crystal & symmetry & functional & remark & result \\
\hline
As2S2Se & #4 & r2SCAN+rVV10 & - & net magnetic moment 0.00 μB per formula unit \\
Co3IrMn4Si4 & #6 & r2SCAN+rVV10 & another spin order may be lower & total magnetic moment 14.65 μB/formula unit \\
AgCaSn & #187 & r²SCAN & - & total magnetization 0.00 μB per formula unit \\
GeO2 & #164 & r2SCAN+U+rVV10 & - & total spin moment per formula unit 0.00 μB \\
CuLa4NiO8 & #65 & PBEsol & another spin order may be lower & total magnetic moment per formula unit 0.78 μ_B \\
CuNaSe4Y2 & #63 & r²SCAN & - & total magnetic moment 0.00 μB per formula unit \\
B2CdCrF8 & #2 & r2SCAN+rVV10 & - & total spin moment 0.00 μB per formula unit \\
Ba4N2NaTl & #38 & r2SCAN+rVV10 & - & magnetic moment 0.00 μB per formula unit \\